Calculated properties

- orthorhombic Ni2Pt3Ru [Amm2, no. 38]: SevenNet-0 (machine-learned potential) conventional cell volume (12 atoms) 167.3 Å³
- orthorhombic AlGa2La3Y3Zn3 [Imm2, no. 44]: HISS+SOC conventional cell volume (Z = 2) 603.6 Å³
- rhombohedral CuF6Mo [R-3, no. 148]: SevenNet-0 (machine-learned potential) (remark: doubtful: it relaxed to a cell whose proportions differ from the given one's by over 8%) conventional cell volume (hexagonal axes, Z = 3) 362.9 Å³
- monoclinic Ni3Sn4 [C2/m, no. 12]: PET-OMat-S (machine-learned potential) conventional cell volume (14 atoms) 254.9 Å³